[r2SCAN+U+rVV10] VO(SeO3)·H2O (P-1): per-axis rms displacement of V atoms from equilibrium at 298 K = 0.084 Å, per-axis rms displacement of H atoms from equilibrium at 298 K = 0.211 Å, per-axis rms displacement of Se atoms from equilibrium at 298 K = 0.086 Å, per-axis rms displacement of O atoms from equilibrium at 298 K = 0.115 Å
[r²SCAN] SrRuO4 (I41/a): per-axis rms displacement of Sr atoms from equilibrium at 298 K = 0.097 Å, per-axis rms displacement of Ru atoms from equilibrium at 298 K = 0.097 Å, per-axis rms displacement of O atoms from equilibrium at 298 K = 0.122 Å
[r2SCAN+rVV10] Bi2CaSe4 (R-3m, rhombohedral): per-axis rms displacement of Ca atoms from equilibrium at 298 K = 0.104 Å, per-axis rms displacement of Bi atoms from equilibrium at 298 K = 0.110 Å, per-axis rms displacement of Se atoms from equilibrium at 298 K = 0.105 Å
[r²SCAN] IrF3 (Fd-3m): per-axis rms displacement of Ir atoms from equilibrium at 298 K = 0.078 Å, per-axis rms displacement of F atoms from equilibrium at 298 K = 0.121 Å
[r²SCAN] Fe2Zr3Si3 (Cmcm, orthorhombic): per-axis rms displacement of Zr atoms from equilibrium at 298 K = 0.064 Å, per-axis rms displacement of Fe atoms from equilibrium at 298 K = 0.068 Å, per-axis rms displacement of Si atoms from equilibrium at 298 K = 0.069 Å
[r²SCAN] BaRh2Ge2 (I4/mmm): per-axis rms displacement of Ba atoms from equilibrium at 298 K = 0.097 Å, per-axis rms displacement of Rh atoms from equilibrium at 298 K = 0.080 Å, per-axis rms displacement of Ge atoms from equilibrium at 298 K = 0.085 Å
[r²SCAN] AlBaGeH (P3m1, trigonal): per-axis rms displacement of Ba atoms from equilibrium at 298 K = 0.094 Å, per-axis rms displacement of Al atoms from equilibrium at 298 K = 0.089 Å, per-axis rms displacement of Ge atoms from equilibrium at 298 K = 0.093 Å, per-axis rms displacement of H atoms from equilibrium at 298 K = 0.150 Å
[r²SCAN] CuCaO2 (Cmcm, orthorhombic): per-axis rms displacement of Ca atoms from equilibrium at 298 K = 0.082 Å, per-axis rms displacement of Cu atoms from equilibrium at 298 K = 0.078 Å, per-axis rms displacement of O atoms from equilibrium at 298 K = 0.090 Å